{"compound": "Cd₂ZnCl₆", "space_group": "P3̄m1", "system": "uniaxially strained by +4.5% along [112̄0]", "method": "r2SCAN+D3(BJ)", "remark": "doubtful", "directionally averaged hole effective mass (harmonic mean) [m0]": 1.361}
{"compound": "Ra2ZnBi2", "space_group": "Ibam", "method": "HSE06", "calculated VBM–CBM gap [eV]": 0.78}